{"compound": "La2MgHfO6", "space_group": "R-3, No. 148", "method": "r²SCAN", "field gradient Vzz (La) [×10²¹ V/m²]": 16.3, "field gradient's asymmetry (La)": 0.00, "quadrupole coupling size (La) [MHz]": 81.2, "highest NQR line (La) [MHz]": 17.4, "field gradient Vzz (Mg) [×10²¹ V/m²]": 0.41, "field gradient's asymmetry (Mg)": 0.00}
{"compound": "Ca2Ag3Au4", "space_group": "Fmmm", "method": "r²SCAN", "field gradient Vzz (Ca) [×10²¹ V/m²]": 1.09, "field gradient's asymmetry (Ca)": 0.18, "quadrupole coupling size (Ca) [MHz]": 1.08, "highest NQR line (Ca) [MHz]": 0.231}
{"compound": "Ca2NCl", "space_group": "R-3m, No. 166", "method": "r²SCAN", "field gradient Vzz (Ca) [×10²¹ V/m²]": 1.90, "field gradient's asymmetry (Ca)": 0.00, "quadrupole coupling size (Ca) [MHz]": 1.88, "highest NQR line (Ca) [MHz]": 0.403, "field gradient Vzz (N) [×10²¹ V/m²]": 1.09, "field gradient's asymmetry (N)": 0.00}
{"compound": "AgIn2Te3At", "space_group": "Cm, No. 8", "method": "r2SCAN+rVV10", "field gradient Vzz (Ag) [×10²¹ V/m²]": -4.67, "field gradient's asymmetry (Ag)": 0.96, "field gradient Vzz (At) [×10²¹ V/m²]": 116, "field gradient's asymmetry (At)": 0.62}
{"compound": "SrSn(PO4)2", "space_group": "P-3, No. 147", "method": "r²SCAN", "field gradient Vzz (Sr) [×10²¹ V/m²]": 3.33, "field gradient's asymmetry (Sr)": 0.00, "quadrupole coupling size (Sr) [MHz]": 24.6, "highest NQR line (Sr) [MHz]": 4.10, "field gradient Vzz (Sn) [×10²¹ V/m²]": -4.47, "field gradient's asymmetry (Sn)": 0.00}
{"compound": "D0a TaNi3", "method": "r²SCAN", "field gradient Vzz (Ta) [×10²¹ V/m²]": 8.78, "field gradient's asymmetry (Ta)": 0.12, "quadrupole coupling size (Ta) [MHz]": 673, "highest NQR line (Ta) [MHz]": 144}
{"compound": "RbC4O3SF9", "space_group": "P21/c, No. 14", "method": "r2SCAN+rVV10", "field gradient Vzz (Rb) [×10²¹ V/m²]": 5.21, "field gradient's asymmetry (Rb)": 0.29, "quadrupole coupling size (Rb) [MHz]": 16.8, "highest NQR line (Rb) [MHz]": 8.51, "field gradient Vzz (S) [×10²¹ V/m²]": 2.11, "field gradient's asymmetry (S)": 0.07}
{"compound": "rutile HfO2", "space_group": "P42/mnm, No. 136", "method": "r²SCAN", "field gradient Vzz (Hf) [×10²¹ V/m²]": 16.4, "field gradient's asymmetry (Hf)": 0.72, "quadrupole coupling size (Hf) [MHz]": 1337, "highest NQR line (Hf) [MHz]": 271, "field gradient Vzz (O) [×10²¹ V/m²]": -1.79, "field gradient's asymmetry (O)": 0.27}
{"compound": "Rb2Au3Sn2", "space_group": "P21/c, No. 14", "method": "r²SCAN", "field gradient Vzz (Rb) [×10²¹ V/m²]": 2.48, "field gradient's asymmetry (Rb)": 0.76, "quadrupole coupling size (Rb) [MHz]": 8.01, "highest NQR line (Rb) [MHz]": 4.37, "field gradient Vzz (Sn) [×10²¹ V/m²]": -13.9, "field gradient's asymmetry (Sn)": 0.80}
{"compound": "CsBiCdCl6", "space_group": "P312, No. 149", "method": "r2SCAN+rVV10", "field gradient Vzz (Cs) [×10²¹ V/m²]": -4.13, "field gradient's asymmetry (Cs)": 0.00, "quadrupole coupling size (Cs) [MHz]": 0.342, "highest NQR line (Cs) [MHz]": 0.073, "field gradient Vzz (Bi) [×10²¹ V/m²]": 0.83, "field gradient's asymmetry (Bi)": 0.00}